formula	symmetry	method	CBM effective mass [m_e]
trigonal cesium iridium selenide (CsIrSe2)	P-3m1	DFT (r2SCAN)	0.43